Li2GeSiS4 (space group Pmn21) was studied in r2SCAN with spin–orbit coupling, where its valence-band spin splitting equals 0.00 meV and its conduction-band spin splitting equals 0.00 meV.
orthorhombic TaGaBa4O8 (space group Cmmm, #65) was studied in r2SCAN with spin–orbit coupling, where its valence-band spin splitting equals 0.00 meV, its valence-band spin-splitting coefficient α equals 0.00 eV Å, its conduction-band spin splitting equals 0.00 meV and its spin-splitting parameter α of the conduction band equals 0.00 eV Å.